DFT results

When Ga3Se2S (space group #156) is calculated with r²SCAN, the unit cell volume (12 atoms) is 295.1 Å³ and the volume per atom is 24.59 Å³. When hexagonal Ni3Sn is calculated with PBEsol, the unit cell volume (8 atoms) is 99.36 Å³. When Cs2WO3S (space group #147) is calculated with r²SCAN, the unit cell volume (14 atoms) is 378.0 Å³. We ran r²SCAN on calcium squarate (CaC4O4) (space group #141) and found that its unit cell volume is 488.7 Å³ and its number of formula units Z is 4.